Calculated properties

Crystal	Symmetry	Case	Functional	Result
Rb2In3	I4/mmm, no. 139	(102) face, outermost layer RbIn2, subsurface Rb2In2	r2SCAN meta-GGA	Δz of surface Rb (positive away from the slab center) 0.00 Å
CuAl6Si2	P-62m, no. 189	-	r2SCAN meta-GGA	mean Bader basin volume V_Bader of Cu 26.8 Å³; mean Bader basin volume V_Bader of Al 9.5 Å³; mean Bader basin volume V_Bader of Si 28.1 Å³
aluminium phosphite	P63/m, no. 176	(10-10) face, outermost layer H, subsurface P, from the bulk band edges	HSE06 hybrid DFT	surface electron affinity χ -0.13 eV
P42/mnm MgF2(100) on R-3c MgCO3(10-14)	-	-	r2SCAN+rVV10 with HSE06 band edges	valence band offset ΔEv (positive if lower in MgCO3) -2.78 eV; conduction band offset ΔEc (positive if lower in MgCO3) -0.300 eV